Simulation summary

Sc$_6$Ni$_2$Rh [Immm] was studied in r2SCAN, where its formation energy equals -0.46 eV per atom.